Simulation summary

Sr2LaSe3 (space group P-3m1) by r²SCAN+rVV10 -> imaginary part of the dielectric constant due to interband transitions at 0.5 eV 0.19, imaginary part of the dielectric constant due to interband transitions at 0.75 eV 2.9, imaginary part of the dielectric constant due to interband transitions at 1 eV 11, imaginary part of the dielectric constant due to interband transitions at 1.25 eV 2.9, imaginary part of the dielectric constant due to interband transitions at 1.5 eV 1.2, imaginary part of the dielectric constant due to interband transitions at 2 eV 2.9
Sr2CaPt4Zn3 (space group P-4m2) by DFT (r2SCAN) -> imaginary part of the dielectric constant due to interband transitions at 0.5 eV 48, imaginary part of the dielectric constant due to interband transitions at 0.75 eV 52, imaginary part of the dielectric constant due to interband transitions at 1 eV 30, imaginary part of the dielectric constant due to interband transitions at 1.25 eV 22, imaginary part of the dielectric constant due to interband transitions at 1.5 eV 21, imaginary part of the dielectric constant due to interband transitions at 2 eV 15
NbFeIrGa (space group #216) by DFT (r2SCAN) -> imaginary part of the dielectric constant due to interband transitions at 0.5 eV 56, imaginary part of the dielectric constant due to interband transitions at 0.75 eV 30, imaginary part of the dielectric constant due to interband transitions at 1 eV 23, imaginary part of the dielectric constant due to interband transitions at 1.25 eV 23, imaginary part of the dielectric constant due to interband transitions at 1.5 eV 24, imaginary part of the dielectric constant due to interband transitions at 2 eV 24
BaPdPtAu3 (space group P-6m2) by DFT (r2SCAN) -> imaginary part of the dielectric constant due to interband transitions at 0.5 eV 11, imaginary part of the dielectric constant due to interband transitions at 0.75 eV 18, imaginary part of the dielectric constant due to interband transitions at 1 eV 23, imaginary part of the dielectric constant due to interband transitions at 1.25 eV 26, imaginary part of the dielectric constant due to interband transitions at 1.5 eV 28, imaginary part of the dielectric constant due to interband transitions at 2 eV 13
CaPd7Te2 (space group #139) by DFT (r2SCAN) -> imaginary part of the dielectric constant due to interband transitions at 0.5 eV 35, imaginary part of the dielectric constant due to interband transitions at 0.75 eV 29, imaginary part of the dielectric constant due to interband transitions at 1 eV 23, imaginary part of the dielectric constant due to interband transitions at 1.25 eV 20, imaginary part of the dielectric constant due to interband transitions at 1.5 eV 17, imaginary part of the dielectric constant due to interband transitions at 2 eV 16
YSc2Au2 (space group #127) by DFT (r2SCAN) -> imaginary part of the dielectric constant due to interband transitions at 0.5 eV 63, imaginary part of the dielectric constant due to interband transitions at 0.75 eV 48, imaginary part of the dielectric constant due to interband transitions at 1 eV 48, imaginary part of the dielectric constant due to interband transitions at 1.25 eV 39, imaginary part of the dielectric constant due to interband transitions at 1.5 eV 28, imaginary part of the dielectric constant due to interband transitions at 2 eV 14
Sr3Ga4Sn4 (space group #71) by DFT (r2SCAN) -> imaginary part of the dielectric constant due to interband transitions at 0.5 eV 43, imaginary part of the dielectric constant due to interband transitions at 0.75 eV 25, imaginary part of the dielectric constant due to interband transitions at 1 eV 22, imaginary part of the dielectric constant due to interband transitions at 1.25 eV 16, imaginary part of the dielectric constant due to interband transitions at 1.5 eV 15, imaginary part of the dielectric constant due to interband transitions at 2 eV 21
BaMo2H8 (space group #8) by DFT (r2SCAN) -> imaginary part of the dielectric constant due to interband transitions at 0.5 eV 2.4, imaginary part of the dielectric constant due to interband transitions at 0.75 eV 6.3, imaginary part of the dielectric constant due to interband transitions at 1 eV 10, imaginary part of the dielectric constant due to interband transitions at 1.25 eV 14, imaginary part of the dielectric constant due to interband transitions at 1.5 eV 17, imaginary part of the dielectric constant due to interband transitions at 2 eV 7.4
Ca5Sn3 (space group P63/mcm) by DFT (r2SCAN) -> imaginary part of the dielectric constant due to interband transitions at 3 eV 8.3, imaginary part of the dielectric constant due to interband transitions at 5 eV 6.2
CaY3S4 (space group #47) by DFT (r2SCAN) -> imaginary part of the dielectric constant due to interband transitions at 3 eV 0.76, imaginary part of the dielectric constant due to interband transitions at 5 eV 3.8
Mg2FeO4 (space group #227) by r²SCAN+U -> imaginary part of the dielectric constant due to interband transitions at 0.5 eV 13, imaginary part of the dielectric constant due to interband transitions at 0.75 eV 10, imaginary part of the dielectric constant due to interband transitions at 1 eV 8.2, imaginary part of the dielectric constant due to interband transitions at 1.25 eV 4.7, imaginary part of the dielectric constant due to interband transitions at 1.5 eV 1.8, imaginary part of the dielectric constant due to interband transitions at 2 eV 0.14
KSrB12 (space group #225) by DFT (r2SCAN) -> imaginary part of the dielectric constant due to interband transitions at 3 eV 5.2, imaginary part of the dielectric constant due to interband transitions at 5 eV 5.5